Simulation summary

formula  space group  method  remark  result
trigonal CoSbPO6  P312  r²SCAN+U+rVV10  -  magnetic moment 0.00 μB/formula unit
rhombohedral LiScS2  R-3m  r2SCAN  -  net moment 0.00 μB/formula unit
rhombohedral Ra2AcSbO6  R3  r²SCANh  -  total magnetic moment 0.00 μB/formula unit
rhombohedral NdTa3S6  R32  PBE  4f moments left out  total magnetic moment per formula unit 0.00 μB